Calculated properties

crystal & space group & method & remark & result \\
\hline
NaAgCdSiTe4 & I-4 & GGA-PBEsol & - & volume of the conventional unit cell 516.6 Å³; number of formula units Z 2; volume per atom 32.29 Å³ \\
Pt5PdS12 & C2/m & rev-vdW-DF2 & - & volume of the conventional unit cell (36 atoms) 687.5 Å³ \\
nickeline (nickel arsenide) & - & GGA-PBEsol & - & volume of the conventional unit cell 55.54 Å³; number of atoms in the cell 4 \\
Sr2YCu3O6 & P4/mmm & r²SCAN & - & volume of the conventional unit cell (12 atoms) 164.5 Å³ \\
SnSi2O6 & C2 & SevenNet-0 (machine-learned potential) & - & volume of the conventional unit cell 270.1 Å³; number of formula units Z 2; volume per atom 15.00 Å³ \\
WSi2C3 & Imm2 & BEEF-vdW & - & volume of the conventional unit cell 136.2 Å³; number of formula units Z 2 \\
KHf6N8 & P2/m & r²SCAN & - & volume of the conventional unit cell (Z = 1) 216.3 Å³ \\
LaNiO2 & P4/mmm & vdW-DF3-opt2 & - & volume of the conventional unit cell 51.80 Å³; number of formula units Z 1 \\
Ga3AlP4 & P3m1 & optB86b-vdW & - & volume of the conventional unit cell 164.2 Å³; number of formula units Z 1; volume per atom 20.53 Å³ \\
ordered Cd0.5Zn0.5Se & P63mc & PET-OMat-S (machine-learned potential) & - & volume of the conventional unit cell (8 atoms) 213.7 Å³; volume per atom 26.71 Å³ \\
V4CrCo & P4/mmm & GGA-PBEsol & - & volume of the conventional unit cell (Z = 1) 72.35 Å³ \\
Ag5OF4 & I4/m & r²SCAN & - & volume of the conventional unit cell 283.0 Å³; number of formula units Z 2 \\
Mn3FeAl4 & P4/mmm & r²SCAN & doubtful: it relaxed to a cell whose proportions differ from the given one's by over 8% & volume of the conventional unit cell 104.4 Å³; number of formula units Z 1 \\
SiTe2 (silicon ditelluride) & P21/c & r2SCAN+rVV10 & - & volume of the conventional unit cell (Z = 4) 404.2 Å³; volume per atom 33.68 Å³ \\
Ni2AgSn & P63/mmc & HSEsol & - & volume of the conventional unit cell 117.3 Å³; number of formula units Z 2; volume per atom 14.67 Å³ \\
MgHfAgTl & F-43m & LDA & - & volume of the conventional unit cell (Z = 4) 308.8 Å³ \\
LiAgVO3(OH) & P21 & optB88-vdW & - & volume of the conventional unit cell 201.9 Å³; number of atoms in the cell 16 \\
GeSiC & P3m1 & r²SCAN & - & volume of the conventional unit cell (6 atoms) 84.07 Å³; volume per atom 14.01 Å³ \\
Ta2Au & P4/nmm & GGA-PBEsol & - & volume of the conventional unit cell (6 atoms) 104.1 Å³; volume per atom 17.34 Å³ \\
MoSi2 (molybdenum disilicide) & Fm-3m & GGA-PBE & - & volume of the conventional unit cell (12 atoms) 200.8 Å³ \\
zinc blende cadmium(II) sulfide & - & GGA-PBE & - & volume of the conventional unit cell 208.8 Å³; number of atoms in the cell 8; volume per atom 26.10 Å³ \\
MgIn3O & Pm-3m & MACE-MPA-0 (machine-learned potential) & - & volume of the conventional unit cell 101.6 Å³; number of formula units Z 1 \\
Zr6MnBi2 & P-62m & r²SCAN & doubtful & volume of the conventional unit cell 204.5 Å³; number of formula units Z 1 \\
Sc5HfMn4 & P4/mmm & HSE & - & volume of the conventional unit cell (10 atoms) 214.3 Å³; volume per atom 21.43 Å³ \\
PbGeP2 & I-42d & MS0 & - & volume of the conventional unit cell 384.2 Å³; number of atoms in the cell 16 \\
HfZr2S6 & R-3 & rVV10 & - & volume of the conventional unit cell (hexagonal axes) 618.9 Å³; number of atoms in the cell 27 \\
NbMoRu6 & P4/mmm & PW91 & - & volume of the conventional unit cell (8 atoms) 117.2 Å³ \\
LiBiO2 & P4/nmm & r2SCAN+rVV10 & - & volume of the conventional unit cell 109.8 Å³; number of formula units Z 2 \\
VRuGa & I4mm & AM05 & - & volume of the conventional unit cell (Z = 2) 79.61 Å³ \\
Cs2NaMoF6 & Fm-3m & r2SCAN+U & - & volume of the conventional unit cell (Z = 4) 692.4 Å³; volume per atom 17.31 Å³ \\
Co3Ta4Se12 & P-1 & r2SCAN+rVV10 & - & volume of the conventional unit cell 401.7 Å³; number of atoms in the cell 19 \\
MnP-type nickel monosilicide & Pnma & HSE & - & volume of the conventional unit cell 94.37 Å³; number of atoms in the cell 8; volume per atom 11.80 Å³ \\